Computed values

Crystal & Space group & Method & Incompressibility [GPa] \\
\hline
Y3Rh2IrIn3 & P-62m, hexagonal & r2SCAN & 110 \\
Ba4MgSnNb2O12 & R-3m, rhombohedral & r2SCAN & 146 \\